Calculated properties

rock-salt carborundum
functional: G0W0 from r2SCAN
G0W0 electron lifetime at 2 eV: 6.1 fs
G0W0 electron inelastic mean free path at 2 eV: 6.9 nm
G0W0 electron inelastic mean free path at 5 eV: 4.2 nm
inelastic lifetime τ of 2 eV holes in the G0W0 approximation: 4.5 fs
hole λ_inel (2 eV, G₀W₀): 4.7 nm

Zr₃Sn₄Sb₂ in C2, 119Sn Mössbauer spectrum
functional: r2SCAN
average Mössbauer isomer shift (IS) referenced to CaSnO₃ or SnO₂: 2.06 mm/s

Sr2AmRuO6 in P21/c
functional: r2SCAN
calculated Eg^SOC: 0.00 eV

Ir₃Sn₂Bi in P6̄2m
functional: r2SCAN
magnetic moment: 0.00 Bohr magnetons per atom

CuPtPS₂ in Cmc2₁
functional: r2SCAN
K/μ: 2.30
longitudinal acoustic velocity: 5.37 km/s
sound velocity vT (shear mode): 2.82 km/s
mean sound speed: 3.15 km/s
Debye temperature (ΘD): 368 K
minimum lattice thermal conductivity: 0.94 W m-1 K-1

Cr₂OSe in P2₁/m
functional: r2SCAN
electric field gradient Vzz at O: 1.08 ×10²¹ V/m²
quadrupole asymmetry parameter for oxygen: 0.52
O quadrupolar coupling constant CQ (absolute value): 0.667 MHz
highest nuclear quadrupole resonance frequency of oxygen: 0.191 MHz
electric field gradient Vzz at Se: -5.52 ×10²¹ V/m²
quadrupole asymmetry parameter for selenium: 0.40

magnesium carbodiimide (MgCN₂) in P6₃/mmc, excess electron self-trapped as a small polaron
functional: r2SCAN
self-trapping energy EST: 0.70 eV
trap level below the conduction band edge: 3.03 eV
distortion energy E_dist: 2.33 eV

ScMgIr₄ in F4̄3m
functional: r2SCAN
calculated Eg^SOC: 0.00 eV